Task: estimate the r2SCAN+U+rVV10 result for CsPbMn2Cl8 (P-3).
Answer: total spin moment 9.0 μB/formula unit

Task: estimate the PBE result for Rb2LiAlF6 (Fm-3m).
Answer: total magnetic moment 0.00 μB per formula unit

Task: estimate the r2SCAN+rVV10 result for TlCo3S5 (C2/m).
Answer: total spin moment 0.00 μB per formula unit

Q: What does r²SCAN give for CsHf3Ru3Ir8Sb2 (P4/mmm) (remark: the magnetic order is undecided)?
A: The total spin moment per formula unit is 0.00 μB.

Q: What does LAK give for RhCo6Pd (P-6m2)?
A: The total magnetic moment per formula unit is 12.39 Bohr magnetons.

Q: What does r²SCAN give for ThMgSn (I4/mmm)?
A: The total magnetic moment per formula unit is 0.00 μB.

Task: estimate the PBEsol result for Au2Zn2Sn (I4/mmm).
Answer: net magnetic moment 0.00 μB/formula unit

Task: estimate the r2SCAN+U+rVV10 result for Sn3VO5 (P4mm) (remark: the magnetic order is undecided).
Answer: magnetic moment 0.00 μB/formula unit

Q: What does r²SCAN give for AgMgPS4 (Pna21)?
A: The magnetic moment is 0.00 μB/formula unit.

Task: estimate the r2SCAN+rVV10 result for HgC2F6 (R-3m).
Answer: magnetic moment 0.00 μB per formula unit

Q: What does r²SCAN give for CsSc4FeOsTe2 (P4/mmm) (remark: the magnetic order is undecided)?
A: The net magnetisation is 0.49 μB per formula unit.

Task: estimate the PBE result for RbAgCd4As2 (R-3m).
Answer: net magnetic moment 0.00 μB per formula unit

Q: What does r²SCAN give for K3Fe6Co18GeP14 (Cmm2)?
A: The total magnetic moment per formula unit is 0.00 μB.

Q: What does r²SCAN give for KPd2Pb (P63/mmc)?
A: The total spin moment is 0.00 μB/formula unit.

Q: What does r²SCAN give for Zr3Al3N (Fd-3m)?
A: The total magnetic moment is 0.00 μB/formula unit.

Task: estimate the r²SCAN result for Fe3As (Pm-3m).
Answer: net moment 8.63 μB/formula unit

Q: What does r²SCAN give for La2CoSi (Amm2)?
A: The total magnetic moment per formula unit is 0.00 μB.

Q: What does r2SCAN+rVV10 give for BiAlO3 (Pcca)?
A: The total spin moment per formula unit is 0.00 μB.

Task: estimate the r2SCAN+U result for Ni2NbO5 (Cc).
Answer: total spin moment 0.00 μB per formula unit

Task: estimate the PBEsol+SOC result for V4Fe3Co3Al2 (I4/mmm) (remark: another spin order may be lower).
Answer: net moment 4.08 μB/formula unit

Task: estimate the r²SCAN result for Ba2SnMo2N4 (P-1) (remark: the magnetic order is undecided).
Answer: net magnetisation 0.54 μB per formula unit

Task: estimate the r²SCAN result for ZrTi2O6 (Cmc21).
Answer: magnetic moment 0.00 μB per formula unit

Q: What does LDA+U give for SrCaFePbO6 (F-43m) (remark: another spin order may be lower)?
A: The magnetic moment is 4.00 μB per formula unit.

Q: What does PBE give for CoNiAl (I4mm) (remark: another spin order may be lower)?
A: The total magnetic moment per formula unit is 1.14 μB.